According to PBEsol, ordered AuGa₀.₅Al₁.₅ (P-4m2, #115) (wavelength: 633, thickness: 10) has a minimum plasma energy over polarizations of 7.42 eV, an intermediate-to-maximum principal plasma frequency ratio of 1, an optical reflectance for 633 nm light of 36 %, a Q_LSP (−ε′/ε″) at 633 nm of 0.01, a CIE 1976 lightness (L*) of 70 and a colour coordinate a* of -3.